First-principles data

1. ordered Ti0.5Zr0.5S1.5Se0.5 (space group Cm): r2SCAN+rVV10 unit-cell parameter a 13.27 Å, b-axis lattice constant 3.584 Å, c lattice constant 6.202 Å, calculated density 3.989 g/cm^3, mean nearest-neighbour distance 2.481 Å, β (conventional cell) 117.5 deg